Calculated properties

We ran r2SCAN+rVV10 on ZrCl3 [C2/m] and found that its longitudinal sound velocity is 3.29 km s⁻¹, its vt is 1.83 km s⁻¹, its mean sound velocity vm is 2.04 km s⁻¹, its Debye temperature TD is 207 K and its κL,min is 0.45 W/(m·K).